## stishovite (silicon dioxide) (space group #136)
r2SCAN results
D_calc: 4.27 g cm⁻³
energy relative to competing phases: 143 meV per atom
atomization energy per atom: 6.33 eV per atom
measured: density = 4.28 g/cm³ (stishovite, calculated from X-ray cell), cohesive energy = 1809.7 kJ/mol (stishovite, 298 K, enthalpy of atomisation from thermochemical data)

## PdLiNa2F6 (space group #14)
HSE06 results
maximum absolute local magnetic moment on Pd (atomic-sphere integration): 0.62 μB
maximum absolute local magnetic moment on F (atomic-sphere integration): 0.11 μB

## FeCoNiF6 (space group #102)
r2SCAN+U results
antiferromagnetic ordering temperature: 50 K
mean-field ordering temperature: 69 K
ΘCW: -60 K
width of the magnon spectrum: 19 meV
maximum magnon velocity: 3.4 km s⁻¹
lowest magnon propagation speed: 2.3 km s⁻¹

## PuLiKSe3 (space group #63)
r2SCAN+rVV10 shifted to the HSE06 gap results
long-wavelength refractive index: 2.65
high-frequency dielectric constant: 7.00
n at 589 nm: 2.39
birefringence Δn at long wavelengths: 0.566
Δn(589 nm): 0.258
direct absorption onset at α = 1 μm⁻¹: 1.59 eV

## In4HgTe2Se (space group #10)
r2SCAN+rVV10 results
elastic stiffness constant C11: 64.2 GPa
elastic stiffness constant C12: 32.7 GPa
elastic stiffness constant C13: 39.3 GPa
elastic stiffness constant C22: 59.0 GPa
elastic stiffness constant C23: 40.7 GPa
elastic stiffness constant C33: 63.4 GPa

## In3Au2Sr2 (space group #12)
r2SCAN results
elastic stiffness constant C11: 73.1 GPa
elastic stiffness constant C12: 43.4 GPa
elastic stiffness constant C13: 32.9 GPa
elastic stiffness constant C22: 85.7 GPa
elastic stiffness constant C23: 43.1 GPa
elastic stiffness constant C33: 68.0 GPa

## SnAgLi2 (space group #225)
r2SCAN results
rigidity modulus: 18.8 GPa
Young's modulus (Y): 49.7 GPa
Poisson ratio: 0.32
D_calc: 5.87 g cm⁻³
bulk modulus: 45.8 GPa
elastic anisotropy (universal index): 11

## Zn2ZrY (space group #225)
r2SCAN results
E_f: -0.3 eV per atom

## PtAgC (space group P-1)
r2SCAN results
magnetic moment: 0.0 μB/atom

## Bi2Pd5 (space group #66)
r2SCAN results
lightness (L*): 83
a* value: -1
b*: 4
C*ab: 4

## GaPtBiO6 (space group #163)
r2SCAN results
mean atoms-in-molecules (AIM) charge on Bi: 2.51 e
mean atoms-in-molecules (AIM) charge on Pt: 1.75 e
mean atoms-in-molecules (AIM) charge on Ga: 2.03 e
mean atoms-in-molecules (AIM) charge on O: -1.05 e

## two-layer pseudowollastonite (CaSiO3) (space group C2/c), La on Ca's site, site 8f at 0.09 0.24 0.5, in the growth that favours it most
r2SCAN with HSE06 band edges results
remark: further charges may be stable
formation energy with the Fermi level at midgap: -0.82 eV